Calculations on C16H14O4S (P-1) with r2SCAN+rVV10 yield an electric field gradient (EFG) Vzz at sulfur nuclei of 16.3 ×10²¹ V/m², an EFG asymmetry (S) of 0.52, a S quadrupolar coupling constant CQ (absolute value) of 27.3 MHz and a highest nuclear quadrupole resonance frequency of sulfur of 14.3 MHz.
With DFT-r2SCAN, we obtain for RbH5 (C2/m) an electric field gradient (EFG) Vzz at rubidium nuclei of -2.80 ×10²¹ V/m², an EFG asymmetry (Rb) of 0.73, a Rb quadrupolar coupling constant CQ (absolute value) of 9.03 MHz and a highest nuclear quadrupole resonance frequency of rubidium of 4.90 MHz.
Calculations on Ba1 Mo3 Te3 (P63/m) with r2SCAN+rVV10 yield an electric field gradient (EFG) Vzz at barium nuclei of 2.06 ×10²¹ V/m², an EFG asymmetry (Ba) of 0.00, a Ba quadrupolar coupling constant CQ (absolute value) of 11.8 MHz, a highest nuclear quadrupole resonance frequency of barium of 5.89 MHz, an electric field gradient (EFG) Vzz at molybdenum nuclei of -6.89 ×10²¹ V/m² and an EFG asymmetry (Mo) of 0.98.
With DFT-r2SCAN, we obtain for La2YGaN (P4/mmm) an electric field gradient (EFG) Vzz at gallium nuclei of -2.56 ×10²¹ V/m², an EFG asymmetry (Ga) of 0.00, a Ga quadrupolar coupling constant CQ (absolute value) of 10.6 MHz, a highest nuclear quadrupole resonance frequency of gallium of 5.30 MHz, an electric field gradient (EFG) Vzz at nitrogen nuclei of 0.92 ×10²¹ V/m² and an EFG asymmetry (N) of 0.00.
With DFT-r2SCAN, we obtain for In1 O8 Se2 Tl1 (C2/m) an electric field gradient (EFG) Vzz at selenium nuclei of -5.84 ×10²¹ V/m² and an EFG asymmetry (Se) of 0.25.
Calculations on Ba3 Ge1 S5 (I4/mcm) with r2SCAN+rVV10 yield an electric field gradient (EFG) Vzz at germanium nuclei of -1.54 ×10²¹ V/m², an EFG asymmetry (Ge) of 0.00, a Ge quadrupolar coupling constant CQ (absolute value) of 7.28 MHz and a highest nuclear quadrupole resonance frequency of germanium of 1.21 MHz.
Calculations on Bi1 Nb6 Te8 (P-3) with DFT-r2SCAN yield an electric field gradient (EFG) Vzz at bismuth nuclei of -28.6 ×10²¹ V/m², an EFG asymmetry (Bi) of 0.00, a Bi quadrupolar coupling constant CQ (absolute value) of 292 MHz, a highest nuclear quadrupole resonance frequency of bismuth of 48.6 MHz, an electric field gradient (EFG) Vzz at niobium nuclei of -2.83 ×10²¹ V/m² and an EFG asymmetry (Nb) of 0.89.
With DFT-r2SCAN, we obtain for Bi1 Pd2 Y1 (Pmmn) an electric field gradient (EFG) Vzz at yttrium nuclei of 1.85 ×10²¹ V/m², an EFG asymmetry (Y) of 0.22, an electric field gradient (EFG) Vzz at palladium nuclei of 3.88 ×10²¹ V/m², an EFG asymmetry (Pd) of 0.00, a Pd quadrupolar coupling constant CQ (absolute value) of 62.0 MHz and a highest nuclear quadrupole resonance frequency of palladium of 18.6 MHz.
Calculations on Bi1 Ga2 Rh5 Y2 (P4/mbm) with DFT-r2SCAN yield an electric field gradient (EFG) Vzz at bismuth nuclei of 8.35 ×10²¹ V/m², an EFG asymmetry (Bi) of 0.00, a Bi quadrupolar coupling constant CQ (absolute value) of 85.2 MHz and a highest nuclear quadrupole resonance frequency of bismuth of 14.2 MHz.
Calculations on O6 Ta1 Tl1 W1 (Ima2) with DFT-r2SCAN yield an electric field gradient (EFG) Vzz at tungsten nuclei of 32.6 ×10²¹ V/m² and an EFG asymmetry (W) of 0.07.
Calculations on O1 Sc1 Ti1 Zr2 (P4/mmm) with DFT-r2SCAN yield an electric field gradient (EFG) Vzz at oxygen nuclei of -1.57 ×10²¹ V/m², an EFG asymmetry (O) of 0.00, an O quadrupolar coupling constant CQ (absolute value) of 0.970 MHz and a highest nuclear quadrupole resonance frequency of oxygen of 0.291 MHz.
With DFT-r2SCAN, we obtain for Bi1 F8 Sr2 (Immm) an electric field gradient (EFG) Vzz at strontium nuclei of -8.24 ×10²¹ V/m², an EFG asymmetry (Sr) of 0.45, a Sr quadrupolar coupling constant CQ (absolute value) of 60.8 MHz, a highest nuclear quadrupole resonance frequency of strontium of 9.95 MHz, an electric field gradient (EFG) Vzz at bismuth nuclei of 27.2 ×10²¹ V/m² and an EFG asymmetry (Bi) of 0.64.
Calculations on Bi1 Ni1 Y1 (P63mc) with DFT-r2SCAN yield an electric field gradient (EFG) Vzz at yttrium nuclei of 1.59 ×10²¹ V/m², an EFG asymmetry (Y) of 0.00, an electric field gradient (EFG) Vzz at nickel nuclei of -1.11 ×10²¹ V/m², an EFG asymmetry (Ni) of 0.00, a Ni quadrupolar coupling constant CQ (absolute value) of 4.34 MHz and a highest nuclear quadrupole resonance frequency of nickel of 2.17 MHz.
Calculations on Cu4 Ga3 Sn1 Sr2 (P-4m2) with DFT-r2SCAN yield an electric field gradient (EFG) Vzz at strontium nuclei of 1.17 ×10²¹ V/m², an EFG asymmetry (Sr) of 0.52, a Sr quadrupolar coupling constant CQ (absolute value) of 8.62 MHz, a highest nuclear quadrupole resonance frequency of strontium of 1.40 MHz, an electric field gradient (EFG) Vzz at tin nuclei of -14.5 ×10²¹ V/m² and an EFG asymmetry (Sn) of 0.00.
With r2SCAN+rVV10, we obtain for Ba2 Ga1 In1 Se5 (Cmc21) an electric field gradient (EFG) Vzz at indium nuclei of 3.53 ×10²¹ V/m², an EFG asymmetry (In) of 0.11, an In quadrupolar coupling constant CQ (absolute value) of 65.9 MHz, a highest nuclear quadrupole resonance frequency of indium of 11.0 MHz, an electric field gradient (EFG) Vzz at gallium nuclei of -3.36 ×10²¹ V/m² and an EFG asymmetry (Ga) of 0.72.
Calculations on Mg2 Mn1 Pd5 (Pbam) with DFT-r2SCAN yield an electric field gradient (EFG) Vzz at magnesium nuclei of 0.17 ×10²¹ V/m², an EFG asymmetry (Mg) of 0.96, a Mg quadrupolar coupling constant CQ (absolute value) of 0.795 MHz, a highest nuclear quadrupole resonance frequency of magnesium of 0.212 MHz, an electric field gradient (EFG) Vzz at manganese nuclei of 1.77 ×10²¹ V/m² and an EFG asymmetry (Mn) of 0.23.